formula  symmetry  theory  modulus of rigidity (G) [GPa]  modulus of elasticity in tension [GPa]  Poisson's coefficient ν  calculated density [g/cm^3]  hydrostatic bulk modulus [GPa]  universal anisotropy index A^U
Ca₂Pd₃Cu  R3̄m  DFT (r2SCAN)  39.4  104  0.32  7.04  97.7  0.38